Formula, Symmetry, System, Method, Remark, Result
BaZrO₃, I4/mcm, biaxially strained by +3% in the (001) plane, rVV10, -, strain energy Es 24.40 meV per atom; ⟨σ∥⟩ (tension positive) 8.364 GPa
BaNiP₂O₇, P1̄, -, r2SCAN+U, -, mh at 8° to the (100) plane normal 19 m₀
Ce₂ScI₆, C2/m, -, r2SCAN+rVV10, -, m(Ce) 1.51 Bohr magnetons; m(Sc) 0.61 Bohr magnetons
YSc2AuN, P4/mmm, -, r²SCAN, -, Vzz at the Y nucleus -9.57 ×10²¹ V/m²; asymmetry parameter of the electric field gradient at Y 0.00; Vzz at the Sc nucleus -8.61 ×10²¹ V/m²; asymmetry parameter of the electric field gradient at Sc 0.02; Sc quadrupolar coupling magnitude 45.8 MHz; highest Sc NQR frequency 9.81 MHz
SrNi2As2, I4/mmm, -, r²SCAN, -, "lightness in the CIE L*a*b* color space 71; CIELAB a* (+ red, − green) 7; b* (CIELAB color) 16; C*ab 18"
Sr2Pt4AgSb3, P-4m2, -, r²SCAN, -, dNN(Pt–Sb) 2.58 Å; dNN(Pt–Ag) 2.69 Å; dNN(Sr–Ag) 3.50 Å
3R-AgAlO₂, -, at a pressure of 6 GPa, PET-OMAD-S (machine-learned potential), -, shear modulus (VRH average) 62.82 GPa; aggregate Young's modulus Y (VRH) 170.1 GPa; C11 337.0 GPa; C12 100.4 GPa; C13 88.01 GPa; C33 550.6 GPa
Pd₃Ag₂Sn, P2/m, -, r²SCAN, -, volume per atom 16.5 Å³ per atom
ZrTiNi₂InSb, Fdd2, -, r2SCAN+rVV10, doubtful: it includes the strain energy of another functional's geometry, mixing energy relative to Ti₂Ni₂InSb and Zr₂Ni₂InSb in the I4̄2d structure 16.33 meV per atom
Na₂ZnSnSeS₃, Cm, -, r²SCAN, -, static dielectric constant κ 7.2
K2SnSeS, P21/m, -, r2SCAN+rVV10, -, ⟨q_Bader⟩(K) 0.80 e; ⟨q_Bader⟩(Sn) 0.66 e; ⟨q_Bader⟩(Se) -1.01 e; ⟨q_Bader⟩(S) -1.25 e
MgPd₈Ga₂, C2/m, -, r²SCAN, -, elastic stiffness C11 207 GPa; elastic stiffness C12 138 GPa; elastic stiffness C13 99.0 GPa; elastic stiffness C22 209 GPa; elastic stiffness C23 129 GPa; elastic stiffness C33 232 GPa
Sr₆SiGeO₂, Imm2, -, MACE-MPA-0+D3(BJ) (machine-learned potential), -, transverse acoustic velocity vT in polycrystalline form 2.546 km s⁻¹; elastic Debye temperature θD 289.7 K
Mg₂Cu₂Al₃, C2/m, -, r²SCAN, -, elastic stiffness C11 147 GPa; elastic stiffness C12 29.9 GPa; elastic stiffness C13 44.2 GPa; elastic stiffness C22 174 GPa; elastic stiffness C23 66.7 GPa; elastic stiffness C33 171 GPa
Ca4GeSb, C2/c, -, r²SCAN, -, product of resistivity and electron mean free path along the least favourable axis 575 ×10⁻¹⁶ Ω m²; spin polarization P of the electric current 3 %
AgBiOTe, P4/nmm, -, r2SCAN shifted to the HSE06 gap with spin–orbit coupling, -, static refractive index n(0) 4.05; high-frequency dielectric constant 16.4; real refractive index (589 nm) 4.09; birefringence Δn at long wavelengths 0.309; birefringence (λ = 589 nm) 0.909; direct-transition absorption onset at α = 1 × 10⁴ cm⁻¹ 0.65 eV
Nb₃V₂W₂, C2/m, -, r²SCAN, -, elastic stiffness C46 4.2 GPa
Ag₂GeF₆, P2₁/c, -, r²SCAN, -, electron effective mass at 16° from the normal to the bc plane 0.53 m₀; electron effective mass perpendicular to that direction 0.48 m₀
RhIrZnSi, F-43m, -, r²SCAN, -, ⟨q_Bader⟩(Rh) -0.52 e; ⟨q_Bader⟩(Ir) -1.09 e; ⟨q_Bader⟩(Zn) 0.64 e; ⟨q_Bader⟩(Si) 0.97 e
Na₂CeNpS₄, P2/m, -, r²SCAN, -, energy above the convex hull 0.0 meV per atom; cohesive energy 4.80 eV/atom; crystal density 4.67 g/cm^3; ΔEf with SOC -1.987 eV/atom
L12 TiAl₃, -, shear strain of +1.5% between the [110] and [001] directions, PET-MAD-S 1.6 (machine-learned potential), -, minimum optical phonon frequency ω_min at the Γ point (imaginary modes negative) 279.0 cm-1
Al₄As₃Sb, R3m, "ε = +2% along [0001], all other strain components zero", N12, -, orientationally averaged effective hole mass (harmonic average) 0.250 m₀; strain energy Es 3.628 meV per atom; applied uniaxial stress (σ > 0 for tension) 2.650 GPa
C28H28Br2N4O10Zn, P-1, -, r2SCAN+rVV10, -, dNN(H–O) 0.98 Å; dNN(N–H) 1.01 Å; dNN(H–C) 1.08 Å; dNN(C–O) 1.24 Å; dNN(N–C) 1.33 Å; nearest-neighbour spacing d(C–C) 1.38 Å
Zr2Pt2AlSb, I-42d, electrons, r2SCAN with spin–orbit coupling, "The undoped crystal's own electrons and holes change the coefficient by 10 μV/K or more up to 10¹⁸ per cm³ at 900 K, and the second set's often at heavier doping and lower temperature too. Those values hang on the gap, and on giving electrons and holes the same relaxation time. HSE06 gives these bands a gap of 1.33 eV", S at carrier concentration 1e+18 cm⁻³ and T = 300 K -580 μV/K; S at carrier concentration 1e+19 cm⁻³ and T = 300 K -384 μV/K; S at carrier concentration 1e+20 cm⁻³ and T = 300 K -209 μV/K; S at carrier concentration 1e+21 cm⁻³ and T = 300 K -63 μV/K
CdSiPBi, I2₁2₁2₁, -1.2% axial strain in the [010] direction, r2SCAN+D4, doubtful: the gap is so narrow that the bands may be crossed or inverted, calculated energy band gap 0.13 eV
Sr₂MgTeO₆, C2/m, Sr_Mg, r2SCAN with HSE06 band edges, -, emission FWHM at 300 K for electron capture in charge state +1 0.78 eV
Ti3Ta, Fm-3m, -, r2SCAN+rVV10, -, crystal density 7.80 g/cm^3; decomposition energy ΔEd (compound minus competing phases) 109 meV per atom; cohesive energy 5.63 eV/atom; density of states at the Fermi level 1.38 per eV per atom
ZrTi₂C₂, R3̄m, -, r²SCAN, -, "plasma frequency 3.23 eV; Fermi-surface rms average of vF 3.15 ×10⁵ m/s; ρ·λ 16.3 ×10⁻¹⁶ Ω m²; smallest principal plasma frequency 2.74 eV; ωp,max 3.46 eV; electrical resistivity times electron mean free path (ρ·λ) for transport along the best axis 14.5 ×10⁻¹⁶ Ω m²"
YPd₄Ga₃(101̄6) surface, P6₃/mmc, -, r²SCAN, -, surface energy γ 1.19 J m⁻²
Sr₂CaCr₃Ni₃P₆, F222, -, PBEsol, -, volume per atom 16.3 Å³ per atom
BaPdNpS₃, P2₁/m, 237Np Mössbauer spectrum, r²SCAN, -, Np isomer shift relative to NpAl₂ 12 mm/s
NiTaO₄, P2/c, at 600 kelvin, r2SCAN+U, -, lattice thermal conductivity κL of an individual 100 nm crystallite along the a axis 3.4 W m⁻¹ K⁻¹; lattice thermal conductivity along the b axis within a single 100 nm grain 2.6 W m⁻¹ K⁻¹; lattice thermal conductivity along the c axis within a single 100 nm grain 3.3 W m⁻¹ K⁻¹